Simulation summary

With GFN1-xTB (tight binding), we obtain for CaPb4TeSe4 (I4/m) a cell volume V (Z = 2) of 518.9 Å³.
Calculations on MgYPdRh (F-43m) with DFT (PBEsol) yield a cell volume V (16 atoms) of 283.0 Å³.
Calculations on YGa3 (Pm-3m) with optB88-vdW yield a cell volume V of 79.89 Å³ and a number of atoms in the cell of 4.
Calculations on otavite (CdCO3) (R-3c) with PBE0 yield a cell volume V (hexagonal axes, Z = 6) of 348.0 Å³ and a volume per atom of 11.60 Å³.
With DFT (PBEsol), we obtain for CaSbO4 (P-1) a cell volume V of 170.5 Å³, a number of atoms in the cell of 12 and a volume per atom of 14.21 Å³.
With DFT (r2SCAN), we obtain for ThPSe (P4/nmm) a cell volume V (Z = 2) of 140.8 Å³ and a volume per atom of 23.46 Å³.
Calculations on 2H-WS2 with rev-vdW-DF2 yield a cell volume V of 107.9 Å³, a number of formula units Z of 2 and a volume per atom of 17.98 Å³.
Calculations on Li2ZnSnS4 (I-4) with SevenNet-0 (machine-learned potential) yield a cell volume V of 349.9 Å³ and a number of atoms in the cell of 16.
With GFN1-xTB (tight binding), we obtain for GaN (P63/mmc) a cell volume V (Z = 2) of 45.26 Å³ and a volume per atom of 11.31 Å³.
With DFT (r2SCAN), we obtain for La2PdAgAs2O2 (P-4m2) a cell volume V of 153.0 Å³ and a number of atoms in the cell of 8.
Calculations on Cs7AsTe2 (P2/m) with r2SCAN+rVV10 yield a cell volume V of 1020 Å³, a number of atoms in the cell of 20 and a volume per atom of 51.00 Å³.
Calculations on BaMgC2N4 (P2/m) with hybrid DFT (HSE06) yield a cell volume V (Z = 1) of 119.8 Å³.
Calculations on Ca4ZnSn2 (R-3m) with DFT (PBEsol) yield a cell volume V (hexagonal axes, Z = 3) of 621.5 Å³.
Calculations on Mn2IrPd (P4/mmm) with DFT (PBE) (remark: not the ground state) yield a cell volume V of 58.61 Å³ and a number of atoms in the cell of 4.
With SevenNet-0 (machine-learned potential), we obtain for BaSrMnSbO6 (F-43m) a cell volume V of 540.4 Å³, a number of atoms in the cell of 40 and a volume per atom of 13.51 Å³.
Calculations on Ti5Al4 (P63/mcm) with PET-OMat-S (machine-learned potential) yield a cell volume V of 295.4 Å³ and a number of formula units Z of 2.
With r2SCAN+rVV10, we obtain for H4P2O7 (P1) a cell volume V (Z = 1) of 152.9 Å³ and a volume per atom of 11.76 Å³.
With DFT (r2SCAN), we obtain for indium β-alumina (InAl11O17) a cell volume V of 620.0 Å³, a number of atoms in the cell of 58 and a volume per atom of 10.69 Å³.
With DFT (r2SCAN), we obtain for NiPd3O4 (Fmmm) a cell volume V (32 atoms) of 378.2 Å³.
With DFT (r2SCAN), we obtain for La8GaAl2 (C2/m) a cell volume V (Z = 2) of 690.6 Å³.
With DFT (r2SCAN), we obtain for Cd2HgO3 (R-3m) a cell volume V (hexagonal axes, Z = 3) of 271.7 Å³.
With r2SCAN+rVV10, we obtain for Rb2CaSnPo4 (I-42m) a cell volume V of 633.3 Å³ and a number of atoms in the cell of 16.
With DFT (r2SCAN), we obtain for RuPd2Au6 (Immm) a cell volume V (18 atoms) of 300.5 Å³ and a volume per atom of 16.70 Å³.
Calculations on Hf2Si3Ge5 (I-4m2) with DFT (PBEsol) yield a cell volume V (20 atoms) of 474.2 Å³ and a volume per atom of 23.71 Å³.
Calculations on sigma-Ta2Al (P42/mnm) with DFT-LDA yield a cell volume V of 489.0 Å³ and a number of formula units Z of 10.
Calculations on Ga2Al2NP3 (P3m1) with DFT (r2SCAN) yield a cell volume V of 141.9 Å³, a number of atoms in the cell of 8 and a volume per atom of 17.74 Å³.
With DFT-LDA, we obtain for Cs2PbZnBr6 (Pmm2) a cell volume V of 336.4 Å³ and a number of atoms in the cell of 10.
With MACE-MPA-0 (machine-learned potential), we obtain for alpha-CsSO2F a cell volume V (20 atoms) of 503.0 Å³.
Calculations on SrCaZn2O4 (Pmn21) with MACE-MPA-0 (machine-learned potential) yield a cell volume V of 214.4 Å³ and a number of atoms in the cell of 16.
With DFT (PBEsol), we obtain for RbBrCl2 (R-3m) a cell volume V (hexagonal axes) of 354.2 Å³, a number of atoms in the cell of 12 and a volume per atom of 29.52 Å³.
Calculations on In3Ga (Pm-3m) with PET-OMAD-S (machine-learned potential) yield a cell volume V (4 atoms) of 95.20 Å³.
With rev-vdW-DF2, we obtain for Ge2BiGaS5 (P3m1) a cell volume V (9 atoms) of 191.0 Å³.